Simulation summary

LaTiAl2O6 [R32, #155] was studied in PET-OMat-S (machine-learned potential), where its unit cell volume (hexagonal axes) equals 314.4 Å³ and its number of atoms in the cell equals 30.
Within r²SCAN+rVV10, MnTiTe3 [R-3, #148] is found to have a unit cell volume (hexagonal axes, Z = 6) of 789.9 Å³.
HT-LiCoO2 was studied in BLYP, where its unit cell volume (hexagonal axes, Z = 3) equals 101.9 Å³ and its volume per atom equals 8.490 Å³.
PbCl2-type ThS2 [Pnma, #62] was studied in HSEsol, where its unit cell volume (Z = 4) equals 261.2 Å³.